HSE06 predicts that CaGe3S4 (space group Pm) (+2.4% biaxial strain in the (010) plane, other dimensions held) has a calculated E_gap of 1.22 eV. HSE06 gives C6H18Cl2N18O4Zn (space group P3) a calculated E_gap of 5.86 eV. HSE06 predicts that Cs2Li2P2Se6 (space group C2/m) has a calculated E_gap of 2.40 eV. PBEsol gives CaSn2Ge2 (space group C2/m) a calculated E_gap of 0.00 eV. LDA gives Cs3Ag2AuCl6 (space group C2/m) a calculated E_gap of 3.36 eV. HSE06 gives Ba2La3Si3O12F (space group P63/m) a calculated E_gap of 6.68 eV. MGGAC predicts that Mn2Fe5Co (space group P4mm) has a calculated E_gap of 0.00 eV. HSE06 predicts that Bi3ReO8 (space group Ia-3) has a calculated E_gap of 2.12 eV.